First-principles data

Sc2Se3 (R-3), at a temperature of 300 K by DFT-r2SCAN => frequency at which the normalised accumulated lattice thermal conductivity reaches 50% 49 cm^-1, frequency at which the normalised accumulated lattice thermal conductivity reaches 90% 115 cm^-1